Calculated properties

orthorhombic In2Cs2Br3Cl3 in Fmm2, #42 by SevenNet-0 (machine-learned potential) => cell volume (40 atoms) 1504 Å³
orthorhombic Al2In3P3As2 in Imm2, #44 by DFT-r2SCAN => cell volume 489.6 Å³, number of formula units Z 2
BaSn in Pm-3m by DFT-r2SCAN => cell volume 76.32 Å³, number of formula units Z 1
monoclinic TaHf2S2Se4 in Cm, #8 by PBE+D3(BJ) => cell volume (18 atoms) 399.3 Å³, volume per atom 22.19 Å³
trigonal Cu2NaKTeSe in P-3m1, #164 by DFT-PBEsol => cell volume 283.8 Å³, number of formula units Z 2, volume per atom 23.65 Å³
rhombohedral AlInO3 in R3c, #161 by DFT-PBEsol => cell volume (hexagonal axes) 307.6 Å³, number of formula units Z 6
AgMoO2F4 in C2/m by r2SCAN+U => cell volume (32 atoms) 488.0 Å³
Ba2TiHfO6 in Fm-3m by revPBE => cell volume 566.1 Å³, number of atoms in the cell 40
monoclinic K2SiO3 (potassium metasilicate) in P21/c, #14 by rev-vdW-DF2 => cell volume (72 atoms) 1204 Å³
Cs2NaCoPd3Te6 in R-3m by DFT-r2SCAN => cell volume (hexagonal axes, 39 atoms) 1183 Å³
cubic Ni4MnEr in F-43m, #216 by DFT-PBEsol => cell volume (Z = 4) 313.4 Å³
orthorhombic Al2Ir3Os2ZrHf2LiSi in Imm2, #44 by DFT-r2SCAN => cell volume 365.8 Å³, number of atoms in the cell 24, volume per atom 15.24 Å³